Simulation summary

C14H16O2 (space group P-1) by r2SCAN+rVV10 -> C–H nearest-neighbor distance 1.08 Å, C–O nearest-neighbor distance 1.22 Å, shortest C–C bond length 1.34 Å
Ti2PdIn (space group P4/mmm) by DFT (r2SCAN) -> Pd–In nearest-neighbor distance 2.86 Å, shortest Ti–Ti bond length 2.86 Å
GdPaRu2 (space group P4/mmm) by DFT (r2SCAN) -> Pa–Ru nearest-neighbor distance 2.83 Å, Gd–Ru nearest-neighbor distance 3.14 Å
SrCa3Br8 (space group R-3m) by r2SCAN+rVV10 -> Ca–Br nearest-neighbor distance 2.90 Å, Sr–Br nearest-neighbor distance 3.02 Å
MgZr3Zn4 (space group I4/mmm) by DFT (r2SCAN) -> Mg–Zn nearest-neighbor distance 2.82 Å, Zr–Zn nearest-neighbor distance 2.82 Å
MgAg14Au (space group Amm2) by DFT (r2SCAN) -> shortest Ag–Ag bond length 2.87 Å, Mg–Au nearest-neighbor distance 2.89 Å
inverse spinel dicobalt titanate (space group Imma) by r2SCAN+U -> Ti–O nearest-neighbor distance 1.95 Å, Co–O nearest-neighbor distance 1.96 Å
SrBi2 (space group P2_1/m) by r2SCAN+rVV10 -> shortest Bi–Bi bond length 3.11 Å, Sr–Bi nearest-neighbor distance 3.45 Å
Li3Ho2BiSe6 (space group C2/m) by DFT (r2SCAN) -> Li–Se nearest-neighbor distance 2.80 Å, Ho–Se nearest-neighbor distance 2.85 Å, Bi–Se nearest-neighbor distance 2.92 Å
BaCaZn10 (space group Pmmm) by DFT (r2SCAN) -> shortest Zn–Zn bond length 2.58 Å, Ca–Zn nearest-neighbor distance 3.04 Å, Ba–Zn nearest-neighbor distance 3.25 Å
Rb2MoSe2S (space group C2/m) by r2SCAN+rVV10 -> Mo–S nearest-neighbor distance 2.30 Å, Mo–Se nearest-neighbor distance 2.37 Å, Rb–Se nearest-neighbor distance 3.34 Å
Rb3K3FeBr8 (space group C2/m) by r2SCAN+U+rVV10 -> Fe–Br nearest-neighbor distance 2.69 Å, K–Br nearest-neighbor distance 3.23 Å, Rb–Br nearest-neighbor distance 3.35 Å
Cr2TiSe4 (space group C2/m) by DFT (r2SCAN) -> Cr–Se nearest-neighbor distance 2.50 Å, Ti–Se nearest-neighbor distance 2.60 Å
YAlTe3 (space group Ama2) by r2SCAN+rVV10 -> Al–Te nearest-neighbor distance 2.58 Å, Y–Te nearest-neighbor distance 3.01 Å
Sr5Si7 (space group P-62m) by DFT (r2SCAN) -> shortest Si–Si bond length 2.43 Å, Sr–Si nearest-neighbor distance 3.11 Å
C4H6ON2S2 (space group P-1) by r2SCAN+rVV10 -> H–N nearest-neighbor distance 1.03 Å, C–H nearest-neighbor distance 1.09 Å, C–N nearest-neighbor distance 1.30 Å, C–O nearest-neighbor distance 1.31 Å, C–S nearest-neighbor distance 1.67 Å
ScCo6Zn6 (space group Immm) by DFT (r2SCAN) -> shortest Co–Co bond length 2.42 Å, Co–Zn nearest-neighbor distance 2.48 Å, Sc–Zn nearest-neighbor distance 2.80 Å
SrICl (space group P2_1/m) by r2SCAN+rVV10 -> Sr–Cl nearest-neighbor distance 2.88 Å, Sr–I nearest-neighbor distance 3.38 Å
Gd3CO2 (space group Immm) by DFT (r2SCAN) -> Gd–C nearest-neighbor distance 2.47 Å, Gd–O nearest-neighbor distance 2.47 Å
MgAlSi (space group P4/nmm) by DFT (r2SCAN) -> Al–Si nearest-neighbor distance 2.58 Å, Mg–Si nearest-neighbor distance 2.70 Å
TaS5 (space group P2_1/m) by r2SCAN+rVV10 -> shortest S–S bond length 2.00 Å, Ta–S nearest-neighbor distance 2.43 Å
K4CrCl6 (space group P4/mnc) by r2SCAN+U+rVV10 -> Cr–Cl nearest-neighbor distance 2.37 Å, K–Cl nearest-neighbor distance 3.10 Å
Mg2AgAu5 (space group Pbam) by DFT (r2SCAN) -> Ag–Au nearest-neighbor distance 2.86 Å, Mg–Au nearest-neighbor distance 2.88 Å
V2RuC (space group R-3m) by DFT (r2SCAN) -> V–C nearest-neighbor distance 2.00 Å, V–Ru nearest-neighbor distance 2.65 Å
IrPd3Al4 (space group P4/mmm) by DFT (r2SCAN) -> Ir–Al nearest-neighbor distance 2.61 Å, Pd–Al nearest-neighbor distance 2.63 Å
Ag6IrCl12 (space group R-3) by r2SCAN+rVV10 -> Ir–Cl nearest-neighbor distance 2.32 Å, Ag–Cl nearest-neighbor distance 2.48 Å
Sb2OS2 (antimony oxysulfide) (space group C2/m) by r2SCAN+rVV10 -> Sb–O nearest-neighbor distance 2.03 Å, Sb–S nearest-neighbor distance 2.44 Å
KNa2CuH4 (space group I-4) by DFT (r2SCAN) -> Cu–H nearest-neighbor distance 1.65 Å, Na–H nearest-neighbor distance 2.20 Å, K–H nearest-neighbor distance 2.57 Å
ScPdGa (space group P63/mmc) by DFT (r2SCAN) -> Pd–Ga nearest-neighbor distance 2.54 Å, Sc–Pd nearest-neighbor distance 2.97 Å
Y6CoIn2 (space group Imm2) by DFT (r2SCAN) -> Y–Co nearest-neighbor distance 2.65 Å, Y–In nearest-neighbor distance 3.20 Å
YFe3Si2 (space group P6/mmm) by DFT (r2SCAN) -> Fe–Si nearest-neighbor distance 2.40 Å, Y–Si nearest-neighbor distance 2.96 Å
Sr3Hg2Sb4 (space group C2/m) by r2SCAN+rVV10 -> shortest Sb–Sb bond length 2.81 Å, Hg–Sb nearest-neighbor distance 2.89 Å, Sr–Sb nearest-neighbor distance 3.29 Å